Within r2SCAN, Ta4InSnC2 (space group P-6m2) is found to have a unit cell volume of 124.6 Å³, a number of formula units Z of 1 and a volume per atom of 15.57 Å³.

intermetallic NbMo₃ (space group P4/mmm) was studied in PBEsol, where its unit cell volume equals 63.24 Å³, its number of atoms in the cell equals 4 and its volume per atom equals 15.81 Å³.

intermetallic HfSc₅Ru₄Ga₂ (space group I4/mmm) was studied in OFR2, where its unit cell volume equals 405.5 Å³ and its number of atoms in the cell equals 24.

CaCu2Au3 (space group P6/mmm) was studied in r2SCAN, where its unit cell volume equals 110.5 Å³ and its number of formula units Z equals 1.

Within r2SCAN+U, Mn₂SiF₈ (space group C2/m) is found to have a unit cell volume (22 atoms) of 242.2 Å³.

MgZn₄S₅ (magnesium zinc sulfide) (space group R3m) was studied in PET-OMAD-S (machine-learned potential), where its unit cell volume (hexagonal axes) equals 595.4 Å³ and its number of formula units Z equals 3.

Within r2SCAN+rVV10, WCaSrBaO₆ (space group Cm) is found to have a unit cell volume of 284.4 Å³ and a number of atoms in the cell of 20.

B-type scandium oxide was studied in r2SCAN, where its unit cell volume equals 332.2 Å³ and its number of atoms in the cell equals 30.

Sr₂PbO₄ (strontium orthoplumbate) (space group Pbam) was studied in PET-OMat-S (machine-learned potential), where its unit cell volume (14 atoms) equals 227.2 Å³.

intermetallic CoV (space group P6₃/mmc) was studied in PBEsol, where its unit cell volume (12 atoms) equals 138.3 Å³ and its volume per atom equals 11.53 Å³.

Within HSE06, AlTaO₄ (aluminum tantalate) (space group P2/c) is found to have a unit cell volume of 120.1 Å³ and a number of formula units Z of 2.

Na₃MgCO₇P (space group P2₁/m) was studied in r2SCAN, where its unit cell volume equals 298.2 Å³, its number of formula units Z equals 2 and its volume per atom equals 11.47 Å³.

Within PBEsol, β-cobalt is found to have a unit cell volume of 41.47 Å³ and a number of atoms in the cell of 4.

Within PBE, AgPTe₃ (space group C2/m) is found to have a unit cell volume (Z = 4) of 593.4 Å³.

Within vdW-DF3-opt1, 1T-niobium disulfide is found to have a unit cell volume (3 atoms) of 56.18 Å³.

Within r2SCAN, intermetallic Fe₃Pt₄Cu (space group P4/mmm) is found to have a unit cell volume (Z = 1) of 110.3 Å³ and a volume per atom of 13.79 Å³.

Within r2SCAN, SrBi₆V₄O₂₀ (strontium bismuth vanadium oxide) (space group P1̄) is found to have a unit cell volume (31 atoms) of 461.9 Å³.

CsInBr₃ (cesium indium bromide) (space group P2₁/c) was studied in HSE06+D3, where its unit cell volume equals 729.8 Å³ and its number of atoms in the cell equals 20.

CoIn2Te4 (space group Cm) was studied in r2SCAN, where its unit cell volume (42 atoms) equals 1415 Å³ and its volume per atom equals 33.68 Å³.

Within r2SCAN, Rb₂CaZn₃F₁₂ (rubidium calcium zinc fluoride) (space group R3̄m) is found to have a unit cell volume (hexagonal axes) of 829.4 Å³ and a number of atoms in the cell of 54.

Within PBEsol, hexagonal nickel selenide is found to have a unit cell volume of 58.95 Å³ and a number of formula units Z of 2.

Sr₃Hg₂Te₂ (strontium mercury telluride) (space group R3̄m) was studied in r2SCAN, where its unit cell volume (hexagonal axes, 21 atoms) equals 729.5 Å³.

intermetallic NiAu₂Sn₄ (space group C2/m) was studied in r2SCAN, where its unit cell volume (14 atoms) equals 307.8 Å³.

Hf₄SbAs₃Bi₄ (space group I4mm) was studied in optB88-vdW, where its unit cell volume equals 614.0 Å³, its number of formula units Z equals 2 and its volume per atom equals 25.58 Å³.